DFT results

baddeleyite-type TiO2 [P2_1/c, monoclinic], H_i; r2SCAN with HSE06 band edges (remark: further charges may be stable); PL FWHM (300 K, hole capture, initial charge 0) 0.46 eV
3C-SiC, Y_Si; hybrid DFT (HSE06); FWHM at 300 K of the luminescence from electron capture by a centre of charge 0 0.51 eV
rutile GeO2, Mn_Ge; r2SCAN with HSE06 band edges; PL FWHM (300 K, hole capture, initial charge -1) 0.70 eV
Mg3TeSe2 [Cc, monoclinic], Te_i; r2SCAN+rVV10 with HSE06 band edges; FWHM at 300 K of the luminescence from electron capture by a centre of charge +2 0.49 eV